* orthorhombic Ga3Pd (Cmcm, #63), (100)-oriented surface, 6.8 Å film: optB88-vdW (remark: doubtful: it includes the strain energy of another functional's geometry) γ_surf 0.92 J m-2
* orthorhombic Al2DySi (Cmcm, #63): DFT-r2SCAN theoretical density 5.46 g/cm^3, ΔE vs. competing phases 126 meV per atom, density of states at the Fermi level 0.38 per eV per atom
* Hg3Zn2S5 (Cm): GLLB-SC calculated electronic band gap 1.04 eV
* monoclinic PaAcBa2N4 (P2/m, #10): DFT-r2SCAN small-sphere absorption in water over the 400–700 nm range 6.0 μm²/μm³, small-sphere absorption in water over the 700–1350 nm range 2.5 μm²/μm³
* tetragonal Sn2RuNiNb2 (I-42d, #122), at 300 K: DFT-r2SCAN median phonon mean free path for heat conduction 67 nm, median group velocity vg of the heat carriers 2.8 km/s, median phonon lifetime (heat-carrying modes) 21 ps
* monoclinic Lu2Na2B2TeO10 (P21/c, #14): DFT-r2SCAN mh* (7° from a) 10 m0, hole effective mass along b 32 m0, hole effective mass at 7° from the normal to the ab plane 38 m0
* rhombohedral PuTl3Na3Br8 (R-3m, #166): r2SCAN+U cell volume per atom 33.8 Å³ per atom
* cubic SnRuCoHf (F-43m, #216): DFT-r2SCAN cell volume per atom 16.0 Å³ per atom
* monoclinic SnSr3Li4SiN6 (Cm, #8): DFT-HSE06 calculated electronic band gap 3.11 eV
* LiTlAl2Br8 (P-3): r2SCAN+rVV10 formation energy relative to the convex hull 5 meV per atom, atomisation energy per atom 3.26 eV/atom, theoretical density 4.28 g/cm^3, formation energy with SOC -1.300 eV/atom
* Cu2CdGeS4 (110) [Pmn21] with a Se (10-10) [P3121] overlayer: r2SCAN+rVV10 interfacial work of separation 0.274 J m-2, shortest interfacial contact distance 2.80 Å, interface dipole potential step ΔV -0.453 eV
* monoclinic Ba5B4O10F2 (C2/c, #15): DFT-r2SCAN zz component of the F electric-field-gradient tensor in its principal axis system 0.48 ×10²¹ V/m², quadrupole asymmetry parameter for fluorine 0.97
* orthorhombic SrBa3O4 (Cmmm, #65), (201)-oriented surface, SrBa3O4-terminated, with SrBa3O4 beneath: DFT-r2SCAN half the trace of the surface stress tensor (tensile positive) 1.6 N/m
* Y2RuPt (P4/mmm): DFT-r2SCAN B0 122 GPa
* ScCu4In (F-43m), holes: HSE06 + SOC absolute Seebeck coefficient S(T = 600 K) at doping level N = 1e+18 cm⁻³ 29 μV/K, absolute Seebeck coefficient S(T = 600 K) at doping level N = 1e+19 cm⁻³ 30 μV/K, absolute Seebeck coefficient S(T = 600 K) at doping level N = 1e+20 cm⁻³ 46 μV/K, absolute Seebeck coefficient S(T = 600 K) at doping level N = 1e+21 cm⁻³ 98 μV/K
* rhombohedral CsLi2AsI6 (R-3, #148): DFT-HSE06 formation energy from the elements -1.02 eV/atom
* monoclinic KSnC2O4F (P21/c, #14), (101)-oriented surface, terminated by 2 O (out of 3 O), with SnC, C, O (out of 3 O) and OF beneath, from the bulk band edges: DFT-HSE06 E_vac − E_CBM 2.79 eV
* triclinic Co2AgF6 (P-1, #2): r2SCAN+U largest magnetic moment from the spin density integrated over an atomic sphere 2.66 μB
* trigonal Ge5SnS5Te (P3m1, #156), -3.6% biaxial strain in the (0001) plane: rVV10 minimum optical phonon frequency ω_min at the Γ point (imaginary modes negative) 18.10 cm^-1
* tetragonal AlPrGe (I41md, #109), (112)-oriented surface, Al-terminated, with Pr beneath and, on the other side, Ge-terminated, with Pr beneath: DFT-r2SCAN avg. surface energy γs 0.98 J m-2, mean surface stress (fxx + fyy)/2 (tension positive) 1.0 N/m
* rhombohedral CrCo2KCl8 (R-3, #148): r2SCAN+U+rVV10 calculated electronic band gap 2.02 eV
* monoclinic InZr2 (C2/m, #12): DFT-r2SCAN number of interstitial electrons per formula unit 0.13
* trigonal barium zinc oxysulfide (P3m1, #156): DFT-r2SCAN zz component of the Ba electric-field-gradient tensor in its principal axis system 9.57 ×10²¹ V/m², quadrupole asymmetry parameter for barium 0.00, magnitude of CQ(Ba) 54.6 MHz, maximum barium nuclear quadrupole resonance (NQR) frequency 27.3 MHz, zz component of the Zn electric-field-gradient tensor in its principal axis system -6.81 ×10²¹ V/m², quadrupole asymmetry parameter for zinc 0.00
* tetragonal Au2RhSc3 (P4/mmm, #123): DFT-r2SCAN cell volume per atom 18.4 Å³ per atom